Within r2SCAN+D3(BJ)-ATM, Zn₃Ga₃SbAs₂S₃ [No. 8] is found to have a volume of the conventional unit cell (Z = 2) of 528.3 Å³ and a volume per atom of 22.01 Å³.